Computed values

## GaIn₃P₄ (space group Cm, no. 8)
PET-OMAD-S (machine-learned potential) results
cell volume V: 384.3 Å³
number of atoms in the cell: 16

## Cd3Al (space group P-6m2)
PET-OMat-S (machine-learned potential) results
cell volume V: 86.17 Å³
number of atoms in the cell: 4
volume per atom: 21.54 Å³

## GaBiSO₆ (space group P312, no. 149)
LDA results
cell volume V: 99.52 Å³
number of atoms in the cell: 9
volume per atom: 11.06 Å³

## InHfRu₂ (space group Fm-3m, no. 225)
r2SCAN results
cell volume V: 265.0 Å³
number of formula units Z: 4
volume per atom: 16.56 Å³

## Y₂GeO₂ (space group I4/mmm, no. 139)
r2SCAN+rVV10 results
cell volume V: 186.9 Å³
number of atoms in the cell: 10

## Au₃Ti₄ (space group I4/mmm, no. 139)
PBEsol results
cell volume V: 229.7 Å³
number of formula units Z: 2
volume per atom: 16.41 Å³

## Al₂GaInP₄ (space group P-4m2, no. 115)
GFN1-xTB (tight binding) results
cell volume V (8 atoms): 181.8 Å³

## TiAg₂BeTe₄ (space group Ama2, no. 40)
PBEsol results
cell volume V: 886.4 Å³
number of formula units Z: 4

## LuPrSe₃ (space group Cmcm, no. 63)
rev-vdW-DF2 results
cell volume V (Z = 4): 521.2 Å³

## CuAgLa₂Si₂ (space group P-6m2, no. 187)
LDA results
cell volume V: 127.7 Å³
number of atoms in the cell: 6
volume per atom: 21.29 Å³

## AuNaTe (space group P6₃/mmc, no. 194)
LDA results
cell volume V: 148.3 Å³
number of atoms in the cell: 6

## AgSr (space group R-3m, no. 166)
PET-MAD-S 1.6 (machine-learned potential) results
cell volume V (hexagonal axes): 447.0 Å³
number of formula units Z: 6